Task: estimate the SevenNet-l3i5 (machine-learned potential) result for tetragonal Pb2NbHfO6 (space group P4/mmm).
Answer: cell volume V 141.7 Å³ and number of atoms in the cell 10

Task: estimate the PET-OMat-S (machine-learned potential) result for SnGe12Si (space group R3m).
Answer: volume of the unit cell (hexagonal axes, Z = 3) 1029 Å³

Task: estimate the hybrid DFT (HSE06) result for triclinic Mg4CdHgS6 (space group P1).
Answer: conventional cell volume 283.2 Å³ and number of formula units Z 1

Task: estimate the r2SCAN+rVV10 result for orthorhombic GaTeCl (space group Pnnm).
Answer: unit cell volume (12 atoms) 344.0 Å³